First-principles data

1. Re3Os in Pm-3n: GGA-PBEsol density ρ 21.28 g/cm³, nearest-neighbor distance averaged over all atoms 2.517 Å, lattice parameter along the a axis 4.889 Å, average distance from the Re site to its 14 nearest neighbors 2.841 Å
2. Gd2NiSi3 in C2221: r²SCAN density ρ 6.76 g/cm³, energy of cohesion 5.29 eV/atom, N(EF) 0.39 per eV per atom
3. Ba2YInTe5 in Cmc21: r²SCAN+rVV10 density ρ 5.69 g/cm³, E_hull (compound itself excluded from the hull) -10 meV/atom, energy of cohesion 4.23 eV/atom
4. K4Ba2As2O in I4/mmm: r²SCAN+rVV10 density ρ 3.78 g/cm³, energy of cohesion 3.06 eV/atom
5. Sc2OsIr in No. 225: r²SCAN density ρ 11.92 g/cm³, energy of cohesion 6.60 eV/atom, N(EF) 0.47 per eV per atom
6. La12Co6In in Im-3: r²SCAN density ρ 6.69 g/cm³, energy of cohesion 4.18 eV/atom, N(EF) 0.83 per eV per atom
7. La2Fe5Ni12 in No. 166: r²SCAN density ρ 8.30 g/cm³, E_hull (compound itself excluded from the hull) 31 meV/atom, energy of cohesion 4.73 eV/atom, N(EF) 0.71 per eV per atom
8. MnV2O5 in No. 1: r²SCAN+U density ρ 4.70 g/cm³, E_hull (compound itself excluded from the hull) 20 meV/atom
9. BaAuPb3 in No. 129: r²SCAN density ρ 9.89 g/cm³, E_hull (compound itself excluded from the hull) 24 meV/atom, energy of cohesion 3.23 eV/atom, N(EF) 0.45 per eV per atom
10. Hg5P2Cl4 in No. 82: r²SCAN+rVV10 density ρ 6.21 g/cm³, E_hull (compound itself excluded from the hull) 68 meV/atom, energy of cohesion 1.96 eV/atom
11. NaMnAs in No. 129: r²SCAN+rVV10 density ρ 4.20 g/cm³, energy of cohesion 3.22 eV/atom [observed: density = 4.09 g/cm³ (Cu2Sb type, measured density)]
12. GdOBr in No. 187: r²SCAN density ρ 6.93 g/cm³, E_hull (compound itself excluded from the hull) 226 meV/atom, energy of cohesion 5.68 eV/atom
13. Lu3Ru9Ga2B4 in No. 191: r²SCAN density ρ 10.53 g/cm³, energy of cohesion 6.02 eV/atom, N(EF) 0.82 per eV per atom
14. rhombohedral Cr2S3 in R-3: GGA-PBE density ρ 3.95 g/cm³, E_hull (compound itself excluded from the hull) -22 meV/atom, energy of cohesion 4.22 eV/atom [observed: density = 3.77 g/cm³ (rhombohedral); Cr2S3 (phase not stated): cohesive energy = 4.05 eV per atom (heats of formation)]
15. LiVSiO4 in No. 74: r²SCAN+U density ρ 3.92 g/cm³, E_hull (compound itself excluded from the hull) 32 meV/atom
16. LuNi2RhB2 in No. 74: r²SCAN density ρ 10.32 g/cm³, E_hull (compound itself excluded from the hull) -25 meV/atom, energy of cohesion 5.90 eV/atom, N(EF) 0.31 per eV per atom
17. B3O4Cl in No. 36: r²SCAN density ρ 1.79 g/cm³, E_hull (compound itself excluded from the hull) 13 meV/atom, energy of cohesion 6.20 eV/atom
18. Na2GeO3 in Cmc21: r²SCAN density ρ 3.35 g/cm³, E_hull (compound itself excluded from the hull) -60 meV/atom, energy of cohesion 4.37 eV/atom [observed: density = 3.31 g/cm³ (orthorhombic)]
19. tetragonal CsN3: r²SCAN density ρ 3.33 g/cm³, E_hull (compound itself excluded from the hull) -6 meV/atom, energy of cohesion 3.95 eV/atom [observed: density = 3.5 g/cm³ (approximate)]
20. CsCd4Bi3 in No. 123: r²SCAN density ρ 7.31 g/cm³, energy of cohesion 1.67 eV/atom, N(EF) 0.10 per eV per atom
21. AsCl7 in No. 160: PBE+D3 density ρ 1.47 g/cm³
22. Mg2OsH6 in No. 225: r²SCAN+D3 density ρ 5.66 g/cm³, E_hull (compound itself excluded from the hull) -133 meV/atom
23. Au2Ga3Sn in No. 224: r²SCAN density ρ 9.67 g/cm³, E_hull (compound itself excluded from the hull) 42 meV/atom, energy of cohesion 3.25 eV/atom, N(EF) 0.28 per eV per atom
24. GaCl in No. 63: r²SCAN density ρ 3.52 g/cm³, energy of cohesion 2.81 eV/atom